* Cu2ZnSiSSe3 (Cm), (010) surface, 11.5 Å film: GGA-PBEsol surface ionization energy 5.4 eV
* Cs$_{3}$CeY$_{2}$S$_{6}$ (C2/m): r2SCAN+rVV10 shifted to the HSE06 gap refractive index at long wavelengths 2.01, electronic permittivity 4.04, refractive index at 589 nm 2.06, birefringence at long wavelengths 0.048, birefringence at 589 nm 0.056, Abbe number 26
* rhombohedral Ga$_{2}$O$_{3}$(10$\bar{1}$1) on top of tetragonal SnO$_{2}$(100): r2SCAN+rVV10 with HSE06 band edges valence offset (film less substrate) 0.635 eV, conduction offset (film less substrate) 2.42 eV
* BaRh$_{2}$AsP (I4mm): SOGGA volume 20 Å³ per atom
* silver metasilicate (P2$_{1}$2$_{1}$2$_{1}$), negative charge carriers (e⁻): r2SCAN with spin–orbit coupling (remark: The undoped crystal's own electrons and holes change the coefficient by 10 μV/K or more up to 10¹⁸ per cm³ at 900 K, and the second set's often at heavier doping and lower temperature too. Those values hang on the gap, and on giving electrons and holes the same relaxation time. r2SCAN usually makes a gap too narrow. HSE06 gives these bands a gap of 2.00 eV) Seebeck coefficient at 600 K (doping 1e+18 per cm³) -496 μV/K, Seebeck coefficient at 600 K (doping 1e+19 per cm³) -300 μV/K, Seebeck coefficient at 600 K (doping 1e+20 per cm³) -126 μV/K
* Y7FeCl12 (R-3): r2SCAN+rVV10 energy above hull 40 meV/atom, cohesive energy 4.73 eV/atom, density 3.41 g/cm³
* LaHfNi$_{2}$Al$_{4}$ (Amm2): r²SCAN field gradient Vzz (La) 5.41 ×10²¹ V/m², field gradient's asymmetry (La) 0.38, quadrupole coupling size (La) 26.9 MHz, highest NQR line (La) 5.69 MHz, field gradient Vzz (Hf) -21.8 ×10²¹ V/m², field gradient's asymmetry (Hf) 0.37
* K$_{3}$Na$_{2}$TlF$_{6}$ (C2/m): r²SCAN volume 17 Å³ per atom